monoclinic Li4FeW3O12 (P2) was studied in r2SCAN+U, where its volume per atom equals 10.9 Å³/atom.